Simulation summary

compound; symmetry; functional; remark; result
PtCoIr2O6; P2/m; PBE+U; -; magnetic moment 0.00 μB per formula unit
Y4Mn3ZnO12; P-1; DFT-r2SCAN; another spin order may be lower; net moment per formula unit 11.0 μB
InAl3Sb4; P-43m; r²SCAN+rVV10; -; net moment per formula unit 0.00 μB
Cs3SrSiS4I; P2_1/c; DFT-r2SCAN; -; total spin moment 0.00 μB per formula unit
U2O5; C2/c; r²SCAN+U; -; magnetic moment 0.00 μB/formula unit
Nb4Mn4Ru4Al3Ga; P-43m; optB88-vdW; another spin order may be lower; total magnetization per formula unit 3.69 μB
V3WMn2; P4/mmm; DFT-r2SCAN; -; magnetic moment 0.00 μB/formula unit
TlFeCl4; P2_1/m; r²SCAN+U+rVV10; -; total magnetization per formula unit 0.00 μB
layered perovskite K2MnF4; -; DFT-r2SCAN; -; total moment μ_tot 0.00 μB per formula unit
γ′-Fe3NiN; -; RPBE; -; total moment μ_tot 7.63 μB per formula unit
Rb2MnPbS4; I-42m; DFT-HSE06; not the ground state; magnetic moment 0.00 μB per formula unit
fluorite-type NbH2; Fm-3m; DFT-r2SCAN; -; net magnetic moment 0.00 μB/formula unit